CsCl-type ScRu / PBE / cell volume: 33.08 Å³ / number of formula units Z: 1
TiSn4O10 (No. 2) / r2SCAN / conventional cell volume (Z = 2): 352.5 Å³ / volume per atom: 11.75 Å³
ZrInN2 (No. 123) / PBEsol / unit cell volume (4 atoms): 49.83 Å³ / volume per atom: 12.46 Å³
CrB-type YGe / PET-OMat-S (machine-learned potential) / unit cell volume: 183.7 Å³ / number of atoms in the cell: 8
rock-salt AlAs (Fm-3m) / MACE-MPA-0 (machine-learned potential) / volume of the unit cell (8 atoms): 146.8 Å³
CePtGa3 (No. 119) / WC / cell volume V (Z = 2): 185.7 Å³ / volume per atom: 18.57 Å³
NbRuPdCu (No. 47) / r2SCAN / unit cell volume (4 atoms): 57.06 Å³
Fe4CoSe8 (No. 12) / PBEsol / unit cell volume (Z = 2): 414.3 Å³
SrThW4Si4C2 (No. 123) / r2SCAN / conventional cell volume: 195.5 Å³ / number of formula units Z: 1
Nb3Ag2 (No. 69) / BEEF-vdW / conventional cell volume: 364.4 Å³ / number of formula units Z: 4 / volume per atom: 18.22 Å³
CsN2 (No. 139) / HSE06 / conventional cell volume (6 atoms): 159.5 Å³ / volume per atom: 26.58 Å³
Mo2Mn21C6 (Fm-3m) / r2SCAN / unit cell volume: 1223 Å³ / number of formula units Z: 4
BaSrCuSi2O7 (No. 4) / r²SCAN+D4 / unit cell volume (Z = 2): 345.8 Å³
Mg3AlBN4 (No. 10) / PBE / cell volume: 216.5 Å³ / number of formula units Z: 2 / volume per atom: 12.03 Å³
CdZnNbVO7 (No. 1) / CHGNet 0.3.0 (machine-learned potential) / cell volume: 163.5 Å³ / number of formula units Z: 1 / volume per atom: 14.86 Å³
Ga2HfS4 (No. 164) / r²SCAN+rVV10 / unit cell volume: 307.2 Å³ / number of atoms in the cell: 14
Hf2Pd3Au3 (No. 25) / PBE / unit cell volume: 138.3 Å³ / number of formula units Z: 1
GaAl5As2P4 (No. 8) / PET-OMat-S (machine-learned potential) / unit cell volume (Z = 2): 414.2 Å³
Cu8Ga (I4/mmm) / PBEsol / unit cell volume: 209.3 Å³ / number of formula units Z: 2 / volume per atom: 11.63 Å³
GaAlNP (No. 156) / PET-OMat-S+D3(BJ) (machine-learned potential) / unit cell volume (Z = 2): 119.2 Å³
CaIrZn2 (No. 63) / LDA / cell volume V (16 atoms): 274.6 Å³
Ga2In2As3Sb (No. 156) / AM05 / volume of the unit cell: 216.9 Å³ / number of atoms in the cell: 8
In3C2 (Pmmm) / r2SCAN / volume of the unit cell: 490.0 Å³ / number of atoms in the cell: 25
SnGe4C7 (No. 156) / PBEsol / unit-cell volume (Z = 1): 135.8 Å³ / volume per atom: 11.32 Å³
wurtzite GaN (P63mc) / PBEsol+D3(BJ) / volume of the unit cell: 46.63 Å³ / number of formula units Z: 2
In2GaSe2S (No. 8) / MACE-MPA-0+D3(BJ) (machine-learned potential) / cell volume: 661.0 Å³ / number of atoms in the cell: 24
EuAlH5 (No. 4) / r2SCAN / conventional cell volume (14 atoms): 138.7 Å³
MgIn2GeN4 (I-42m) / LDA / volume of the conventional unit cell: 213.2 Å³ / number of atoms in the cell: 16
Y2GeI2 (No. 166) / r²SCAN+rVV10 / cell volume (hexagonal axes, 15 atoms): 486.6 Å³
Al3PBiSb (No. 156) / SCAN / volume of the unit cell (Z = 1): 162.1 Å³
Mg4Sb2Se (No. 123) / PET-OMat-S (machine-learned potential) / cell volume (7 atoms): 191.5 Å³
Cd4SSeTe2 (No. 111) / PBEsol / conventional cell volume: 240.7 Å³ / number of atoms in the cell: 8